Simulation summary

DFT (r2SCAN) gives CsCd(NO2)3 in R3 a frequency of the strongest IR mode of 1293 cm⁻¹, a maximum IR mode intensity of 1723 km/mol, a total infrared absorption intensity of 3542 km/mol and a maximum polar LO phonon wavenumber of 1400 cm⁻¹.